Simulation summary

According to DFT (r2SCAN), ZnIr2Se4 in Fd-3m, no. 227 has a vib. free energy (50 K) of 32 meV atom⁻¹, a vib. free energy (100 K) of 29 meV atom⁻¹, a vib. free energy (200 K) of 11 meV atom⁻¹, a vib. free energy (298 K) of -17 meV atom⁻¹, a vib. free energy (600 K) of -146 meV atom⁻¹ and a vib. free energy (1000 K) of -377 meV atom⁻¹.

At the DFT (PBEsol) level, Yb2H3Br in P-3m1, no. 164 shows a CBM effective mass of 0.40 m_e.

According to DFT (r2SCAN), Cd5Be3S7Te in Cm has a V/N of 22 A^3/atom.

According to MACE-MPA-0 (machine-learned potential), LuCdPO in R-3m, no. 166 has a lowest optical phonon frequency at Γ (imaginary shown as negative) of 65.08 cm-1.

According to r2SCAN+rVV10, ScPSe4 in C2/m, no. 12 (remark: without LO-TO splitting) has a highest-frequency Γ mode without LO–TO splitting of 454 cm-1.

In the lab, Rb3Ta2AsS11 (Cc) shows an optical gap of 2.21 eV (powder, electronic absorption spectroscopy). According to hybrid DFT (HSE06), Rb3Ta2AsS11 in Cc has a calculated band-gap energy of 2.8 eV.

According to r2SCAN+rVV10, Cs6AuI2Br3 in C2/m, no. 12 has an electron DOS effective mass of 1.2 m_e, a N_c at 300 K of 3.5e+19 cm^-3, an energy difference between the first and second conduction bands of 0.34 eV, a hole effective mass m_h* of 7.9 m_e, a density-of-states mass m_d* for holes of 7.0 m_e and a valence band effective density of states N_v at 300 K of 4.7e+20 cm^-3.

At the MACE-MPA-0 (machine-learned potential) level, a Lu_Au center in TiAu2 in I4/mmm, no. 139 (on 1 of 18 sublattice sites) shows a substitutional energy of 0.9 eV.

At the r2SCAN+U+rVV10 level, CoB2O3F(NO3) in R3, no. 146 shows a V/N of 11 A^3/atom.

At the DFT (r2SCAN) level, HfZrTi2N4 in P2/m, no. 10 shows a hafnium 5d density of states at the Fermi energy per eV per hafnium atom of 0.32, a zirconium 4d density of states at the Fermi energy per eV per zirconium atom of 0.42, a titanium 3d density of states at the Fermi energy per eV per titanium atom of 0.95 and a nitrogen 2p density of states at the Fermi energy per eV per nitrogen atom of 0.11.

According to r2SCAN+rVV10, CaBi2F12 in P-1 has an elastic stiffness C45 of -0.4 GPa, an elastic stiffness C46 of -3.6 GPa and an elastic stiffness C56 of 4.4 GPa.

At the PBEsol+DMFT at 600 K with a fixed double counting level, Co3Ga2Ge2 in Immm, no. 71 shows a smaller of the magnetic-ion shares of the valence and conduction band edge states in DMFT, taken as 0 when no gap exists or a wide band sets it of 0.00 % and an average long-lived magnetic moment of the Co atoms from DMFT of 0.20 μB.